At the PET-OMat-S (machine-learned potential) level, Y₃C₂Br in P3̄m1 shows a volume of the unit cell of 118.7 Å³, a number of atoms in the cell of 6 and a volume per atom of 19.78 Å³. At the DFT (r2SCAN) level, Sc₂CoAgSn₂ in P3m1 shows a volume of the unit cell of 120.4 Å³ and a number of atoms in the cell of 6. According to r2SCAN+U, NaMnVO₄ in Pnma has a volume of the unit cell of 346.4 Å³ and a number of atoms in the cell of 28. According to r2SCAN+rVV10, C₂₂H₃₀FeO₄ in P1̄ has a volume of the unit cell (57 atoms) of 479.4 Å³. According to DFT (PBE), cubic fluorite SnO₂ has a volume of the unit cell (12 atoms) of 136.7 Å³. At the DFT-LDA level, TiSi₂O₆ in C222 shows a volume of the unit cell (18 atoms) of 275.0 Å³ and a volume per atom of 15.28 Å³. At the r2SCAN+rVV10 level, InSbS₄ in I4̄ shows a volume of the unit cell (Z = 2) of 326.2 Å³. According to DFT (r2SCAN), palmierite-type Ba₃Nb₂O₈ has a volume of the unit cell (hexagonal axes, 39 atoms) of 679.8 Å³.